r2SCAN+rVV10 gives AgK<sub>6</sub>Br<sub>5</sub> (C2/m, monoclinic) an electron DOS effective mass of 2.4 mₑ, a N<sub>c</sub> at 300 K of 9.4e+19 per cm³, a CB1–CB2 separation of 0.24 eV, an effective mass of a hole (m*<sub>h</sub>) of 8.9 mₑ, a hole density-of-states effective mass of 11 mₑ and an effective density of states in the valence band at 300 K of 9.4e+20 per cm³. r2SCAN predicts that PbRa<sub>2</sub>TeO<sub>6</sub> (Fm-3m, cubic) has a hull distance of 0.0 meV per atom, an atomization energy per atom of 4.56 eV/atom, a mass density of 8.74 g cm⁻³ and a spin-orbit-corrected formation energy per atom of -2.011 eV/atom. r2SCAN gives IrCoLa<sub>2</sub>N (P4/mmm, tetragonal) a volume-normalised absorption cross-section of a small spherical particle in water over 400–700 nm of 17 μm²/μm³ and a volume-normalised absorption cross-section of a small spherical particle in water over 700–1350 nm of 5.0 μm²/μm³. r2SCAN gives GaV<sub>4</sub>AsN<sub>2</sub> (P-6m2, hexagonal) a volume-normalised absorption cross-section of a small spherical particle in water over 400–700 nm of 14 μm²/μm³ and a volume-normalised absorption cross-section of a small spherical particle in water over 700–1350 nm of 4.6 μm²/μm³. MACE-MPA-0 (machine-learned potential) gives HfRuCoSi (F-43m) a bulk modulus K of 218 GPa. PBEsol gives Hf<sub>3</sub>SiC (Pm-3m, cubic) an atomic volume of 16.7 Å3/atom. r2SCAN gives Ca5Pd6Ge6 (Im-3m) a Ge quadrupolar coupling constant C<sub>Q</sub> (absolute value) of 1.29 MHz and a Ge NQR frequency ν<sub>NQR</sub> (highest line) of 0.214 MHz. r2SCAN predicts that SnGaNi<sub>6</sub> (P-6m2, hexagonal) has a bulk modulus K of 191 GPa. r2SCAN gives Ag<sub>2</sub>Sr<sub>2</sub>SeSF<sub>2</sub> (P4mm, tetragonal) a hull distance of 1 meV per atom, an atomization energy per atom of 4.34 eV/atom and a mass density of 5.75 g cm⁻³. r2SCAN + SOC predicts that HfCuKS<sub>3</sub> (Cmcm, orthorhombic) has a spin splitting of the valence band of 0.00 meV, a valence-band spin-splitting coefficient α of 0.00 eV Å, a spin splitting Δ<sub>CB</sub> of 0.00 meV and a k-linear conduction-band spin-splitting coefficient of 0.00 eV Å. r2SCAN predicts that Ga<sub>2</sub>IrLa<sub>6</sub> (Amm2, orthorhombic) has an atomic volume of 29.3 Å3/atom. r2SCAN with HSE06 band edges predicts that N incorporated on the O sublattice (N<sub>O</sub>) in Ta<sub>2</sub>Ca<sub>2</sub>O<sub>7</sub> (C2/m, monoclinic) (multiplicity 2, Wyckoff letter c, fractional position 0, 0, 0.5) (remark: further charges may be stable) has a (2+/3+) thermodynamic transition level below the conduction band edge of 6.17 eV, a (0/2+) thermodynamic transition level above the valence band edge of 1.65 eV, a (0/2+) thermodynamic transition level below the conduction band edge of 4.60 eV, a (−/0) thermodynamic transition level above the valence band edge of 2.30 eV and a (−/0) thermodynamic transition level below the conduction band edge of 3.95 eV. r2SCAN predicts that BiCu<sub>2</sub>O<sub>6</sub>As (Pnma, orthorhombic) has an elastic modulus c<sub>44</sub> of 29.2 GPa, an elastic modulus c<sub>55</sub> of 44.6 GPa and an elastic modulus c<sub>66</sub> of 33.2 GPa. r2SCAN+rVV10 gives C<sub>2</sub>H<sub>8</sub>AuClN<sub>4</sub>S<sub>2</sub> (C2/c, monoclinic) a hull distance of 54 meV per atom, an atomization energy per atom of 3.91 eV/atom, a mass density of 2.96 g cm⁻³ and a spin-orbit-corrected formation energy per atom of -0.316 eV/atom. r2SCAN+rVV10 predicts that Sr<sub>2</sub>IBr<sub>3</sub> (R-3m, rhombohedral) has a layer thickness d (between outermost atomic centres) of 3.87 angstrom, a layer strain upon isolation from the bulk of -1.4 %, an interlayer distance in the bulk crystal of 6.23 angstrom and a shortest distance between atoms in adjacent layers of 3.95 angstrom. r2SCAN predicts that CoFe<sub>14</sub>Si (Cmmm, orthorhombic) has a calculated bandgap of 0.00 eV.